Calculated properties

| compound | space group | functional | vF (rms) [10⁵ m/s] | intermediate plasma frequency ωp normalized to the smallest ωp |
|---|---|---|---|---|
| SrNi2Ge | P63/mmc | r2SCAN meta-GGA | 6.07 | 4.1 |